First-principles data

HSE06 predicts that Mg2Zn3S4Se [I-4m2] has a unit cell volume of 433.2 Å³ and a number of formula units Z of 2.
HSEsol predicts that KBiO2 [C2/c] has a unit cell volume (16 atoms) of 297.4 Å³.
SevenNet-l3i5 (machine-learned potential) gives elpasolite Cs2NaLuF6 a unit cell volume of 755.5 Å³ and a number of atoms in the cell of 40.
TM predicts that Sc4O [Cmce] has a unit cell volume (20 atoms) of 384.0 Å³.